{"compound": "AsPS3", "space_group": "Ima2", "method": "r2SCAN+rVV10", "mean electron effective mass [m_e]": 1.10}
{"compound": "Cd2Pb2S3Se", "space_group": "R-3m", "method": "GGA-PBEsol", "mean electron effective mass [m_e]": 0.20}
{"compound": "Ba2SF2", "space_group": "P-3m1", "method": "GGA-PBEsol", "mean electron effective mass [m_e]": 0.78}
{"compound": "RhSrBaH5", "space_group": "Imm2", "method": "vdW-DF-cx", "mean electron effective mass [m_e]": 0.66}
{"compound": "PuAl2CeO6", "space_group": "C2", "method": "r2SCAN+U", "mean electron effective mass [m_e]": 6.30}
{"compound": "K5AsS4F2", "space_group": "Amm2", "method": "r2SCAN+rVV10", "mean electron effective mass [m_e]": 1.10}
{"compound": "WMn3O6", "space_group": "R-3", "system": "ε_[11-20] = -1.5%, uniaxial", "method": "r²SCAN", "remark": "not the ground state; doubtful", "mean electron effective mass [m_e]": 1.82}
{"compound": "N2O", "space_group": "Pnma", "system": "+3.38% shear strain between [001] and [100]", "method": "GLLB-SC", "remark": "doubtful: the result may have an error that comes from the set-up or the analysis", "mean electron effective mass [m_e]": 6.16}
{"compound": "germanium dioxide", "space_group": "I4/m", "method": "AM05", "mean electron effective mass [m_e]": 0.33}
{"compound": "CdPb4F10", "space_group": "R-3m", "method": "r²SCAN", "mean electron effective mass [m_e]": 1.30}
{"compound": "K2CdHfS4", "space_group": "P2/m", "method": "r²SCAN", "mean electron effective mass [m_e]": 0.63}
{"compound": "MgSnPb2Se4", "space_group": "Pm", "method": "GGA-PBEsol", "mean electron effective mass [m_e]": 0.40}
{"compound": "PbAt2", "space_group": "P6_3mc", "method": "rVV10", "mean electron effective mass [m_e]": 0.19}
{"compound": "Hg5Cd3O8", "space_group": "P1", "system": "under 4 GPa pressure", "method": "r2SCAN+D3(BJ)", "mean electron effective mass [m_e]": 1.60}
{"compound": "Sr3AgF7", "space_group": "Cmcm", "method": "r²SCAN", "mean electron effective mass [m_e]": 0.70}
{"compound": "AlCa2O3Br", "space_group": "P4/nmm", "method": "r2SCAN+rVV10", "mean electron effective mass [m_e]": 0.90}